{"compound": "orthorhombic Sr2HfZrO6", "space_group": "Pmm2", "method": "optB88-vdW", "remark": "doubtful", "unit cell volume [Å³]": 142.9, "number of atoms in the cell": 10}
{"compound": "monoclinic Cu2SiS3", "space_group": "Cc", "method": "GGA-PBEsol", "conventional cell volume [Å³]": 413.1, "number of formula units Z": 4}
{"compound": "tetragonal SrScPd2Al", "space_group": "I-4m2", "method": "rVV10", "volume of the unit cell [Å³]": 223.6, "number of formula units Z": 2}
{"compound": "AlZn", "space_group": "P-6m2", "method": "GGA-PBE", "volume of the conventional unit cell [Å³]": 32.16, "number of atoms in the cell": 2}
{"compound": "hexagonal Zr3Mo3P2N", "space_group": "P-62m", "method": "r2SCAN meta-GGA", "conventional cell volume [Å³]": 134.7, "number of formula units Z": 1}
{"compound": "monoclinic FeBr2·2H2O", "space_group": "C2/m", "method": "r²SCAN+rVV10", "unit cell volume [Å³]": 245.0, "number of atoms in the cell": 18}
{"compound": "CeIn4", "space_group": "Imma", "method": "GGA-PBE", "unit cell volume (20 atoms) [Å³]": 527.6}
{"compound": "AgSrLaTeO6", "space_group": "F-43m", "method": "GGA-PBEsol", "conventional cell volume [Å³]": 561.6, "number of atoms in the cell": 40}
{"compound": "monoclinic CuCrZrS4", "space_group": "P2", "method": "r2SCAN meta-GGA", "volume of the unit cell (14 atoms) [Å³]": 261.4, "volume per atom [Å³]": 18.67}
{"compound": "monoclinic KSc2NbS4", "space_group": "P2/c", "method": "r2SCAN meta-GGA", "conventional cell volume (Z = 2) [Å³]": 325.1}
{"compound": "hexagonal CoNiSn", "space_group": "P-62m", "method": "r²SCAN+rVV10", "cell volume [Å³]": 122.2, "number of atoms in the cell": 9}
{"compound": "Fr2RbNbTe4", "space_group": "I-42m", "method": "HSE06 hybrid DFT", "unit cell volume [Å³]": 794.7, "number of formula units Z": 2}